Computed values

compound & space group & system & theory & remark & result & lab value \\
\hline
monoclinic intermetallic Ta₄Mo₃ & C2/m & (100) face, 5.1-Å-thick slab & PBEsol+DMFT & - & Sommerfeld coefficient γ 19.047 mJ/(mol K²) & - \\
hexagonal vanadium indium antimonide V₃InSb₅ & P6/mmm & - & r2SCAN+rVV10 & - & E above hull 153 meV/atom; crystal binding energy relative to isolated atoms 3.58 eV atom⁻¹; N(E_F) 0.53 per eV per atom; bare linear specific-heat coefficient γ_b 11.25 mJ/(mol K²); ρ 6.68 g/cm3; DFT+SOC formation energy -0.090 eV atom⁻¹ & - \\
tetragonal intermetallic MgCrIr₄Ga₂ & P4/mmm & - & DFT (r2SCAN) & - & E above hull 0.0 meV/atom; crystal binding energy relative to isolated atoms 5.40 eV atom⁻¹; N(E_F) 0.21 per eV per atom; bare linear specific-heat coefficient γ_b 4.00 mJ/(mol K²); ρ 14.74 g/cm3; DFT+SOC formation energy -0.457 eV atom⁻¹ & - \\
trigonal strontium magnesium gold germanide SrMgAu₂Ge₂ & P3̄m1 & - & DFT (r2SCAN) & - & E above hull 39 meV/atom; crystal binding energy relative to isolated atoms 3.57 eV atom⁻¹; N(E_F) 0.35 per eV per atom; bare linear specific-heat coefficient γ_b 4.92 mJ/(mol K²); ρ 8.51 g/cm3; DFT+SOC formation energy -0.564 eV atom⁻¹ & - \\
tetragonal barium sulfide Ba₂S₃ & I4₁md & - & r2SCAN+rVV10 & - & vib. entropy (50 K) 30.0 J/(mol K); vib. entropy (100 K) 77.0 J/(mol K); vib. entropy (200 K) 145.5 J/(mol K); vib. entropy (298 K) 191.0 J/(mol K); vib. entropy (600 K) 275.5 J/(mol K); vib. entropy (1000 K) 338.5 J/(mol K) & - \\
Cd4BeTe5 & I-4 & - & r2SCAN+rVV10 & - & vib. entropy (50 K) 89 J/(mol K); vib. entropy (100 K) 196 J/(mol K); vib. entropy (200 K) 340 J/(mol K); vib. entropy (298 K) 432 J/(mol K); vib. entropy (600 K) 602 J/(mol K); vib. entropy (1000 K) 728 J/(mol K) & - \\
orthorhombic bismuth scandium telluride BiSc₃Te₂ & Immm & - & PET-MAD, by thermodynamic integration & - & melting point predicted by a universal machine-learning interatomic potential 1660 K; heat of fusion by a universal potential 126.6 kJ/mol; relative volume change upon melting from a universal machine-learning interatomic potential 8.1 % & - \\
hexagonal intermetallic ErAuSn & P6₃mc & - & DFT (r2SCAN) & 4f levels left out & E above hull 70 meV/atom; N(E_F) 0.11 per eV per atom; bare linear specific-heat coefficient γ_b 0.81 mJ/(mol K²); ρ 11.61 g/cm3; DFT+SOC formation energy -0.893 eV atom⁻¹ & - \\
A7 phosphorus (P) & R3̄m & - & DFT-PBEsol & - & wavenumber of the lowest-lying optical phonon at the Brillouin zone centre (negative if imaginary) 253.6 cm⁻¹; mean linear expansion coefficient α at 300 K 11.98 ppm/K; overall Grueneisen parameter (T = 300 K) 0.909; C_P(T = 300 K) 22.12 J/(mol K); third-law entropy at 298.15 K 22.66 J/(mol K) & P (I-43m): heat capacity 23.84 J/(mol K) (solid P4); P (white phosphorus, I-43m): Grüneisen parameter 1.28 (derived from expansion, compressibility and heat capacity); P (white, I-43m): linear thermal expansion coefficient 126 10⁻⁶/K (293 K); P (yellow (white), I-43m): standard entropy 41 J/(mol K) (298 K) \\
cubic intermetallic LuNiZn₄ & F4̄3m & at the lattice parameters of LuRuZn₄ & PBEsol+DMFT & - & Sommerfeld coefficient γ 9.570 mJ/(mol K²) & - \\
hexagonal intermetallic SmMgPd & P6̄2m & - & DFT (r2SCAN) & - & E above hull 0.0 meV/atom; N(E_F) 0.76 per eV per atom; bare linear specific-heat coefficient γ_b 5.40 mJ/(mol K²); ρ 6.96 g/cm3 & - \\
monoclinic F₅Mg₄N & C2/m & - & DFT (r2SCAN) & - & vib. entropy (50 K) 7 J/(mol K); vib. entropy (100 K) 37 J/(mol K); vib. entropy (200 K) 118 J/(mol K); vib. entropy (298 K) 190 J/(mol K); vib. entropy (600 K) 344 J/(mol K); vib. entropy (1000 K) 467 J/(mol K) & - \\
monoclinic Ba₆Br₃ClGe₂ & C2/m & - & r2SCAN+rVV10 & - & E above hull 49 meV/atom; crystal binding energy relative to isolated atoms 3.91 eV atom⁻¹; N(E_F) 0.15 per eV per atom; bare linear specific-heat coefficient γ_b 4.3 mJ/(mol K²); ρ 4.52 g/cm3 & - \\
VS2 & R-3m & - & PBEsol+DMFT & - & Sommerfeld coefficient γ 10.686 mJ/(mol K²) & - \\
orthorhombic magnesium hafnium oxide MgHf₂O₅ & Cmcm & - & DFT (r2SCAN) & - & constant-volume heat capacity at 50 K 22.4 J/(mol K); constant-volume heat capacity at 100 K 61.6 J/(mol K); constant-volume heat capacity at 200 K 120.0 J/(mol K); constant-volume heat capacity at 298 K 152.0 J/(mol K); constant-volume heat capacity at 600 K 184.8 J/(mol K); constant-volume heat capacity at 1000 K 193.6 J/(mol K) & - \\
Sr3Zn2 & P4/mbm & - & DFT (r2SCAN) & - & E above hull 25 meV/atom; crystal binding energy relative to isolated atoms 1.80 eV atom⁻¹; N(E_F) 0.92 per eV per atom; bare linear specific-heat coefficient γ_b 10.85 mJ/(mol K²); ρ 3.72 g/cm3 & - \\
trigonal palladium copper telluride PdCu₂Te₆ & P3̄1m & - & PBEsol+DMFT & - & Sommerfeld coefficient γ 10.611 mJ/(mol K²) & - \\
hexagonal titanium iron germanide TiFe₆Ge₆ & P6/mmm & - & DFT (r2SCAN) & - & constant-volume heat capacity at 50 K 58 J/(mol K); constant-volume heat capacity at 100 K 177 J/(mol K); constant-volume heat capacity at 200 K 272 J/(mol K); constant-volume heat capacity at 298 K 299 J/(mol K); constant-volume heat capacity at 600 K 317 J/(mol K); constant-volume heat capacity at 1000 K 322 J/(mol K) & - \\
rhombohedral B₂InO₆Y & R3̄ & - & DFT (r2SCAN) & - & constant-volume heat capacity at 50 K 22 J/(mol K); constant-volume heat capacity at 100 K 66 J/(mol K); constant-volume heat capacity at 200 K 125 J/(mol K); constant-volume heat capacity at 298 K 160 J/(mol K); constant-volume heat capacity at 600 K 212 J/(mol K); constant-volume heat capacity at 1000 K 234 J/(mol K) & - \\
tetragonal intermetallic Pd₂NiIn & P4/mmm & at the lattice parameters of Pd₂AuIn & PBEsol+DMFT & - & Sommerfeld coefficient γ 111.00 mJ/(mol K²) & - \\
hexagonal intermetallic TaRh₃ & P6₃/mmc & (0001) face, 6.6-Å-thick slab & PBEsol+DMFT & - & Sommerfeld coefficient γ 10.400 mJ/(mol K²) & - \\
rhombohedral Cr₂H₆In₃KO₁₄ & R3̄m & - & DFT (r2SCAN) & - & constant-volume heat capacity at 50 K 91 J/(mol K); constant-volume heat capacity at 100 K 195 J/(mol K); constant-volume heat capacity at 200 K 335 J/(mol K); constant-volume heat capacity at 298 K 421 J/(mol K); constant-volume heat capacity at 600 K 533 J/(mol K); constant-volume heat capacity at 1000 K 580 J/(mol K) & - \\
tetragonal intermetallic Ru₄Cu & I4/m & +1.8% [100]/[001] shear strain & PBEsol+DMFT & - & Sommerfeld coefficient γ 18.185 mJ/(mol K²) & - \\
orthorhombic barium yttrium silicide BaYSi₄ & Pbam & - & DFT (r2SCAN) & - & E above hull 94 meV/atom; crystal binding energy relative to isolated atoms 4.59 eV atom⁻¹; N(E_F) 0.41 per eV per atom; bare linear specific-heat coefficient γ_b 5.76 mJ/(mol K²); ρ 4.09 g/cm3 & - \\